{"compound": "UPt2Ge2", "space_group": "P4/nmm", "method": "MS-B86bl", "remark": "other calculations of this phase find no net moment", "magnetic moment [μB per formula unit]": 2.36}
{"compound": "monoclinic Rb4MnTeCl4", "space_group": "Cm, #8", "method": "r2SCAN+rVV10", "magnetic moment [μB per formula unit]": 0.00}
{"compound": "trigonal Sr3Fe2SnO9", "space_group": "P-3m1, #164", "method": "rMS-RPBEl", "magnetic moment per formula unit [μB]": 8.00}
{"compound": "triclinic ScAlNb2Te6", "space_group": "P-1, #2", "method": "r2SCAN+rVV10", "net moment [μB/formula unit]": 0.00}
{"compound": "Gd2BiO2", "space_group": "I4/mmm", "method": "PBEsol+SOC", "remark": "other calculations of this phase find no net moment", "net magnetic moment [μB/formula unit]": 13.87}
{"compound": "PbHf(BO3)2", "space_group": "P21", "method": "r2SCAN", "total magnetic moment per formula unit [μB]": 0.00}
{"compound": "tetragonal MgNi4Be3", "space_group": "P4/mmm, #123", "method": "r2SCAN", "total spin moment per formula unit [μB]": 0.00}
{"compound": "cubic Y4Rh3Pt9", "space_group": "Pm-3n, #223", "method": "r2SCAN", "magnetic moment [μB per formula unit]": 0.00}
{"compound": "orthorhombic CaCuCoF7", "space_group": "Imma, #74", "method": "r2SCAN+U", "magnetic moment [μB per formula unit]": 0.00}
{"compound": "trigonal ErSc3In2N6", "space_group": "P3m1, #156", "method": "PBEsol", "remark": "another spin order may be lower", "magnetic moment [μB/formula unit]": 3.0}
{"compound": "tetragonal Fe2Co4BeB2", "space_group": "I4/mcm, #140", "method": "r2SCAN", "total spin moment [μB per formula unit]": 10.9}
{"compound": "triclinic MnTi2O5", "space_group": "P-1, #2", "method": "r2SCAN+U", "net moment m per formula unit [Bohr magnetons]": 0.00}